DFT results

[r²SCAN] Fe8Co2Si (space group C2/m): shear modulus = 82 GPa, Young's modulus = 214 GPa
[BEEF-vdW] Cd3S4Sb2Te2 (space group No. 166): volume = 26.0 Å³/atom